DFT results

We ran DFT (PBEsol) on LaYGaSi (Amm2) and found that its νH is 0.239, its aggregate compressional wave velocity VP is 4.828 km s⁻¹, its transverse wave speed cT in a polycrystalline solid is 2.828 km s⁻¹ and its Debye temperature ΘD from the average sound velocity is 323.5 K.
We ran DFT (PBEsol) on BaAlO3 (Pm-3m) and found that its νH is 0.311, its aggregate compressional wave velocity VP is 6.343 km s⁻¹, its transverse wave speed cT in a polycrystalline solid is 3.321 km s⁻¹ and its Debye temperature ΘD from the average sound velocity is 484.5 K.